Computed values

1. rhombohedral Na3Be2F8 (R-3m): r2SCAN meta-GGA mean atomic volume 11 Å³/atom
2. hexagonal Sc6RuTe2 (P-62m), -2.25% [1-100] uniaxial strain: MACE-MPA-0 (machine-learned potential) mean atomic volume 22 Å³/atom
3. KY2NbO6 (C2/m): HSE06 hybrid DFT mean atomic volume 14 Å³/atom
4. Mg2C (Fm-3m), -2% uniaxial strain along [111]: HSE06 hybrid DFT mean atomic volume 13 Å³/atom